dysprosium yttrium nitride DyYN2 [#123]; PBEsol; conventional cell volume: 56.63 Å³; number of formula units Z: 1; volume per atom: 14.16 Å³